Crystal & Space group & Method & Result \\
\hline
orthorhombic Cr1 Ni1 O9 P2 Zn1 & Pnma & r2SCAN+U & local magnetic moment on Ni 1.71 μB; local magnetic moment on Cr -1.64 μB \\
MgFePt6 & P4/mmm & DFT-r2SCAN & local magnetic moment on Fe 3.56 μB \\
tetragonal Ge1 La4 Sb2 & I$\bar{4}$2d & r2SCAN+rVV10 & local magnetic moment on La 0.13 μB \\
rhombohedral Co9 La2 Sc1 & R$\bar{3}$m & DFT-r2SCAN & local magnetic moment on La -0.30 μB; local magnetic moment on Sc -0.44 μB \\
Rh3CuZn2 & Cmmm & DFT-r2SCAN & local magnetic moment on Cu 0.11 μB \\
hexagonal La3 Sc2 Sn3 & P6$_3$/mcm & DFT-r2SCAN & local magnetic moment on La 0.18 μB; local magnetic moment on Sc 0.42 μB; local magnetic moment on Sn -0.06 μB \\
CeCoSb2 & P4/nmm & DFT-r2SCAN & local magnetic moment on Ce -0.87 μB; local magnetic moment on Co 1.38 μB \\
FeNi5 & Cmmm & DFT-r2SCAN & local magnetic moment on Fe 3.14 μB \\
tetragonal Mn4 Rh1 Ta5 & P4/mmm & DFT-r2SCAN & local magnetic moment on Rh 0.44 μB \\
V4NiAuC2 & P-6m2 & DFT-r2SCAN & local magnetic moment on Ni 0.23 μB \\
trigonal Ac1 O6 Pa2 & P$\bar{3}$m1 & DFT-r2SCAN & local magnetic moment on Pa 0.39 μB \\
trigonal Cl6 K1 Np1 Tl1 & P$\bar{3}$1c & r2SCAN+U & local magnetic moment on Np 2.88 μB \\
cubic F12 Mn4 Rb3 & Im$\bar{3}$m & r2SCAN+U & local magnetic moment on Mn 4.10 μB; local magnetic moment on F 0.04 μB \\
monoclinic Cr1 Se4 Zr1 & P2/m & r2SCAN+rVV10 & local magnetic moment on Cr 2.73 μB \\
monoclinic Ac2 Li1 O6 Pd1 & P2$_1$/c & DFT-r2SCAN & local magnetic moment on Pd 0.29 μB \\
MnFeZnGa & I-4m2 & DFT-r2SCAN & local magnetic moment on Mn 3.32 μB; local magnetic moment on Fe 2.40 μB; local magnetic moment on Zn -0.09 μB; local magnetic moment on Ga -0.14 μB \\